FeSbSe (P2_1/c) by r²SCAN+rVV10 => net magnetic moment 0.00 μB per formula unit